First-principles data

AsBi₃Te₆ (space group Cm) by HSE06 => theoretical E_g^dir 0.78 eV
C₁₃H₁₈N₂O₂S (space group P1̄) by HSE06 => theoretical E_g^dir 4.63 eV, bandgap calculated with spin–orbit coupling (SOC) 4.63 eV